| Crystal | Symmetry | System | Method | Remark | Result |
|---|---|---|---|---|---|
| In2Au4SbP | I4/mmm | - | HSE06 hybrid DFT | doubtful | near-Fermi-level density of states (DOS, window half-width ≈ 0.2 eV) 0.299 states/eV per atom |
| Zr2VC | P-6m2 | in the Zr2TiC lattice | optB88-vdW | - | near-Fermi-level density of states (DOS, window half-width ≈ 0.2 eV) 1.235 states/eV per atom |
| IrPt2PdSi4 | Pm | +1% equibiaxial strain in (010) | DFT (PBEsol) | - | near-Fermi-level density of states (DOS, window half-width ≈ 0.2 eV) 0.228 states/eV per atom; total energy per atom referenced to zero strain 2.244 meV/atom; mean in-plane stress (negative in compression) 2.212 GPa |
| CoPtAgCu | Pmm2 | in the CoNiAgCu lattice | HSE12s | - | near-Fermi-level density of states (DOS, window half-width ≈ 0.2 eV) 0.320 states/eV per atom; near-E_F spin polarization -29.05 %; maximum atom-resolved spin moment 2.720 Bohr magnetons |
| FeCoNi3 | Cmcm | - | WC | - | near-Fermi-level density of states (DOS, window half-width ≈ 0.2 eV) 0.930 states/eV per atom; near-E_F spin polarization -65.63 %; maximum atom-resolved spin moment 2.683 Bohr magnetons |
| Co3Ni2 | P-3m1 | - | r²SCAN-L | - | near-Fermi-level density of states (DOS, window half-width ≈ 0.2 eV) 1.036 states/eV per atom; near-E_F spin polarization -72.48 %; maximum atom-resolved spin moment 1.703 Bohr magnetons |
| ScRhGe | P-62m | in the ScCuGe lattice | TASK | - | near-Fermi-level density of states (DOS, window half-width ≈ 0.2 eV) 0.328 states/eV per atom |
| BaMoFeP2 | I-4m2 | (100) surface, 5.8 Å film | r2SCAN meta-GGA | - | near-Fermi-level density of states (DOS, window half-width ≈ 0.2 eV) 0.414 states/eV per atom; near-E_F spin polarization -11.07 %; maximum atom-resolved spin moment 2.633 Bohr magnetons |
| Ta2Si | I4/mcm | under uniaxial strain of +0.8% in the [110] direction | DFT (PBEsol) | - | near-Fermi-level density of states (DOS, window half-width ≈ 0.2 eV) 0.559 states/eV per atom; total energy per atom referenced to zero strain 0.918 meV/atom; uniaxial normal stress (compression negative) 2.450 GPa |
| Zr4NiGe | I422 | (100) surface, 13.0 Å film | r2SCAN meta-GGA | - | near-Fermi-level density of states (DOS, window half-width ≈ 0.2 eV) 1.128 states/eV per atom |
| VIr2Zn | P4/mmm | - | TM | - | near-Fermi-level density of states (DOS, window half-width ≈ 0.2 eV) 0.751 states/eV per atom; Fermi velocity averaged over the Fermi surface 4.944 10⁵ m/s |
| AlAg | Pmma | - | HSE06 hybrid DFT | - | near-Fermi-level density of states (DOS, window half-width ≈ 0.2 eV) 0.165 states/eV per atom |